| crystal | symmetry | functional | remark | result |
|---|---|---|---|---|
| NbC on Ge(111) | - | r2SCAN with HSE06 band edges | this method failed its lab check | n-SBH 0.47 eV; p-SBH 0.19 eV |
| W2NiB2 | P4/mbm | r²SCAN | - | real part of the dielectric constant at a wavelength of 633 nm 1.9; imaginary permittivity ε″ at 633 nm 27 |